Simulation summary

Task: estimate the DFT (r2SCAN) result for Sr2TeO5 [P2_1/c].
Answer: net magnetic moment 0.00 μB per formula unit

Task: estimate the PBEsol+SOC result for Hg2Mn2STe3 [Pmmm] (remark: another spin order may be lower).
Answer: net magnetic moment 9.56 μB per formula unit

Task: estimate the DFT (r2SCAN) result for CsSc2ZrSbTe3 [R3m].
Answer: net magnetic moment 0.00 μB per formula unit

Q: What does hybrid DFT (HSE06) give for InGe3O3N3 [P-31m]?
A: The net magnetic moment is 0.00 μB per formula unit.

Task: estimate the rev-vdW-DF2 result for MnAsSe2S2 [P-1] (remark: another spin order may be lower).
Answer: net magnetic moment 2.20 μB per formula unit

Q: What does DFT (r2SCAN) give for NaYb(CO3)2 [R-3] (remark: the magnetic order is undecided)?
A: The net magnetic moment is 0.00 μB per formula unit.

Q: What does HSE06+D3 give for BiAlS3 [Ama2]?
A: The net magnetic moment is 0.00 μB per formula unit.

Task: estimate the r2SCAN+rVV10 result for Cs3Ge2Br9 [P3m1].
Answer: net magnetic moment 0.00 μB per formula unit

Q: What does r2SCAN0 give for Heusler Co2TiSn [Fm-3m]?
A: The net magnetic moment is 2.0 μB per formula unit.

Q: What does hybrid DFT (HSE06) give for Ba6Ni2S7O [C2] (remark: another spin order may be lower)?
A: The net magnetic moment is 4.0 μB per formula unit.

Q: What does r2SCAN+rVV10 give for ScTiTe [Pnma] (remark: the magnetic order is undecided)?
A: The net magnetic moment is 0.00 μB per formula unit.

Q: What does r2SCAN+rVV10 give for Y2AsS [R-3m]?
A: The net magnetic moment is 0.00 μB per formula unit.

Task: estimate the DFT (r2SCAN) result for Mn2Co8Pt10B [R-3m].
Answer: net magnetic moment 26.83 μB per formula unit

Q: What does PBEsol+SOC give for RhCo3Ag3Cu [P-4m2] (remark: another spin order may be lower)?
A: The net magnetic moment is 5.93 μB per formula unit.

Task: estimate the r2SCAN+rVV10 result for SrGeO3 (strontium germanate) [Pm-3m].
Answer: net magnetic moment 0.00 μB per formula unit

Task: estimate the DFT (r2SCAN) result for iron vanadate-II.
Answer: net magnetic moment 0.00 μB per formula unit

Q: What does DFT (r2SCAN) give for GdCo2Si2 [I4/mmm]?
A: The net magnetic moment is 0.00 μB per formula unit.

Task: estimate the r2SCAN+U result for ZnInMoO4 [Imma].
Answer: net magnetic moment 0.00 μB per formula unit

Task: estimate the OFR2 result for TiMnPtZn [I-4m2].
Answer: net magnetic moment 0.00 μB per formula unit

Task: estimate the DFT (r2SCAN) result for Pb2ScSbO6 (lead scandium antimonate) [Pa-3].
Answer: net magnetic moment 0.00 μB per formula unit

Q: What does r2SCAN+rVV10 give for Sc4NI5 [C2/m]?
A: The net magnetic moment is 0.00 μB per formula unit.

Q: What does rev-vdW-DF2 give for KSnSb [P6_3mc]?
A: The net magnetic moment is 0.00 μB per formula unit.

Q: What does DFT (r2SCAN) give for NdCo2Ga3 [Cmcm] (remark: 4f moments left out)?
A: The net magnetic moment is 0.00 μB per formula unit.

Task: estimate the r2SCAN+rVV10 result for BaHgGa [P6_3/mmc].
Answer: net magnetic moment 0.65 μB per formula unit

Task: estimate the DFT (r2SCAN) result for Ba2MoWO6 [Fm-3m].
Answer: net magnetic moment 2.0 μB per formula unit

Q: What does DFT (PBEsol) give for Cr3Fe [R-3m] (remark: another spin order may be lower)?
A: The net magnetic moment is 1.76 μB per formula unit.

Task: estimate the BEEF-vdW result for Ca4CuO5 [I4/m] (remark: another spin order may be lower).
Answer: net magnetic moment 1.0 μB per formula unit

Q: What does DFT (r2SCAN) give for Na2Bi2MnTe5 [P2/m]?
A: The net magnetic moment is 0.00 μB per formula unit.

Task: estimate the DFT (r2SCAN) result for Li2PbF4 [I422].
Answer: net magnetic moment 0.00 μB per formula unit

Q: What does DFT (r2SCAN) give for full-Heusler LiRhGa2?
A: The net magnetic moment is 0.00 μB per formula unit.

Task: estimate the DFT (r2SCAN) result for Ga8Si7CO28 [P1].
Answer: net magnetic moment 0.00 μB per formula unit

Task: estimate the r2SCAN+rVV10 result for RbKTcCl6 [P-31c].
Answer: net magnetic moment 0.00 μB per formula unit